First-principles data

Formula & Symmetry & Functional & Result \\
\hline
CaPd$_4$Sb$_2$ & P4$_2$/mnm & r2SCAN & (ρλ)_max (worst transport axis) 24.8 ×10⁻¹⁶ Ω m² \\
CaAg$_3$Al$_3$ & P2$_1$/m & r2SCAN & (ρλ)_max (worst transport axis) 20.4 ×10⁻¹⁶ Ω m² \\
Fe$_2$CuZn & Cmm2 & r2SCAN & (ρλ)_max (worst transport axis) 46.7 ×10⁻¹⁶ Ω m² \\
Sc$_5$TiAg$_4$ & P4/mmm & r2SCAN & (ρλ)_max (worst transport axis) 38.7 ×10⁻¹⁶ Ω m² \\
YGaSn$_2$ & P4/mmm & r2SCAN & (ρλ)_max (worst transport axis) 17.6 ×10⁻¹⁶ Ω m² \\
Ti$_5$Ta$_2$Pd & Fmm2 & r2SCAN & (ρλ)_max (worst transport axis) 12.8 ×10⁻¹⁶ Ω m²; spin polarization of the current 0.0 % \\
Y2Ga7 & P-3m1 & r2SCAN & (ρλ)_max (worst transport axis) 25.6 ×10⁻¹⁶ Ω m² \\
TiMn$_2$As$_4$ & C2/m & r2SCAN & (ρλ)_max (worst transport axis) 103 ×10⁻¹⁶ Ω m² \\